Computed values

r²SCAN gives CuPt2Si (copper platinum silicide) in C2/m a volume of the conventional unit cell of 218.3 Å³ and a number of atoms in the cell of 16.

DFT-LDA predicts that Nb2NiSi2 (niobium nickel silicide) in Immm has a volume of the conventional unit cell (10 atoms) of 138.3 Å³ and a volume per atom of 13.83 Å³.

r²SCAN predicts that NdCo9Si4 (neodymium cobalt silicide) in I4/mcm has a volume of the conventional unit cell of 684.9 Å³ and a number of atoms in the cell of 56.

r2SCAN+rVV10 predicts that In2S3 (indium sulfide) in R-3m has a volume of the conventional unit cell (hexagonal axes, Z = 3) of 336.4 Å³.

PET-OMat-S (machine-learned potential) gives TaMo3Rh2Co2 in Fmm2 a volume of the conventional unit cell (32 atoms) of 453.3 Å³.

PET-OMAD-S (machine-learned potential) gives TeMoO6 in P4mm a volume of the conventional unit cell (Z = 1) of 114.4 Å³ and a volume per atom of 14.30 Å³.

GGA-PBEsol predicts that spinel Mg2GeO4 has a volume of the conventional unit cell of 563.7 Å³ and a number of atoms in the cell of 56.

r2SCAN+rVV10 predicts that CsYZn2Cl8 in R-3 has a volume of the conventional unit cell (hexagonal axes, Z = 3) of 970.2 Å³.